DFT results

Compound	Space group	Method	Result
Cu2BeSnTe4(101) surface	I-4	r2SCAN+rVV10	surface energy γ 0.55 J m⁻²
Cmcm CrB(010) on I4/mmm Ba2PbO4(001)	-	r2SCAN+rVV10	shortest interatomic distance across the interface 1.69 Å; interface dipole 2.09 eV
NdNiSi2	Cmcm	r2SCAN meta-GGA	Tc (μ* = 0.10, no 4f moments) 0.79 K; Tc (μ* = 0.16, no 4f moments) 0.00 K
CuSb2F12	P-1	r2SCAN+U+rVV10	electric field gradient (EFG) Vzz at copper nuclei 30.1 ×10²¹ V/m²; (Vxx − Vyy)/Vzz at the Cu site 0.29; Cu quadrupolar coupling constant CQ (absolute value) 160 MHz; highest zero-field quadrupole resonance frequency of the Cu nuclei 81.0 MHz; electric field gradient (EFG) Vzz at antimony nuclei 5.57 ×10²¹ V/m²; (Vxx − Vyy)/Vzz at the Sb site 0.25
Ag2MgSnS4	P-42m	r2SCAN meta-GGA	ω_max 370 cm⁻¹; highest zone-centre LO frequency 370 cm⁻¹; ⟨ωph⟩ 186 cm⁻¹; Debye temperature ΘD based on the mean phonon frequency ⟨ω⟩ 357 K; largest gap in the phonon spectrum 22 cm⁻¹; vibrational zero-point energy 34.7 meV/atom
lanthanum oxyorthosilicate	P2_1/c	HSE06 hybrid DFT	magnetic moment 0.00 μB per atom
Ti3MnRh2Al3	P-62m	r2SCAN meta-GGA	Al quadrupolar coupling constant CQ (absolute value) 3.84 MHz; highest zero-field quadrupole resonance frequency of the Al nuclei 1.14 MHz
AuCdAlS3	Cm	HSE06 hybrid DFT	lowest optical-branch frequency at the BZ center (negative for an imaginary mode) -28.70 cm⁻¹